According to PET-OMat-S (machine-learned potential), trigonal Ga2CS in P3m1, trigonal has a cell volume (4 atoms) of 66.02 Å³.
According to r²SCAN, tetragonal TaV5C4 in P4/m, tetragonal has a cell volume (10 atoms) of 97.94 Å³ and a volume per atom of 9.793 Å³.